Ca₂Al₂Hf₂O₉ (Pbcn) by r2SCAN shifted to the HSE06 gap → static index of refraction (electronic only) 1.82, high-frequency relative permittivity 3.31, real part of the complex refractive index at 589 nm 1.84, Δn(λ → ∞) 0.039, double refraction for 589 nm light 0.041, Abbe coefficient 53
TiW3Mn4 (Im-3m) by DFT-r2SCAN → compression modulus 286 GPa
Ca2Zn5Ge3 (Ibam) by DFT-r2SCAN → EFG Vzz (Ca) 1.01 ×10²¹ V/m², electric field gradient asymmetry η at the calcium nucleus 0.20, size of the Ca NMR quadrupolar coupling CQ 1.00 MHz, highest nuclear quadrupole resonance frequency of calcium 0.214 MHz
Sr₂Ti₂SnO₈ (C2/m) by DFT-PBEsol (remark: doubtful) → harmonic average of the effective mass of holes over crystal directions 1.733 m_e